Simulation summary

At the r²SCAN level, SrSiF6 (strontium fluorosilicate) (space group R-3m, #166) (600 K) shows an isochoric heat capacity per unit volume of 3.29 MJ/(m³ K) and a 3rd-order/2nd-order force ratio in percent for thermal displacements with classical statistics of 19.
At the r²SCAN level, Na2Mg(CO3)2 (space group R-3) (at 300 K) shows an isochoric heat capacity per unit volume of 2.60 MJ/(m³ K).
At the r²SCAN level, In2(HPO3)3 (indium(III) phosphite) (space group P6_3/m, #176) (300 K) shows an isochoric heat capacity per unit volume of 1.80 MJ/(m³ K).
According to r²SCAN, KZn2(BO3)Br2 (space group R32, #155) (300 K) has an isochoric heat capacity per unit volume of 1.44 MJ/(m³ K).